Calculated properties

BaMo0.5W0.5O4 (I41/a), random alloy by HSE06 -> theoretical E_g^SOC 5.66 eV
Zn0.375Ge0.625Se (#62), random alloy by HSE06 (remark: The cell didn't keep the structure that is given, since its atoms moved up to 1.7 Å from their sites and it was strained by 10%, so its values are those of a distorted form; The semilocal gap was 0.05 eV narrower at other k-points than at the end members' valleys, so the gap is too wide by about that) -> theoretical E_g^SOC 1.54 eV
Zn0.5Mg0.5GeO3 (R-3), random alloy by HSE06 -> theoretical E_g^SOC 5.03 eV, theoretical smallest direct gap 5.28 eV, theoretical bowing constant of the band gap 0.62 eV
orthorhombic ZnPt2Ba3 (#62) by r2SCAN -> theoretical E_g^SOC 0.00 eV